Calculated properties

Q: What does TM give for Ta4Nb2Mo (space group Cmmm)?
A: The volume is 18.0 A^3/atom.

Q: What does r²SCAN give for cubic NiRhV6 (space group Pm-3, No. 200)?
A: The volume is 12.9 A^3/atom.

Q: What does r²SCAN give for cubic PdRhScY (space group F-43m, No. 216)?
A: The volume is 18.9 A^3/atom.

Q: What does r²SCAN give for In5Ga3N8 (space group C2/m)?
A: The volume is 11.4 A^3/atom.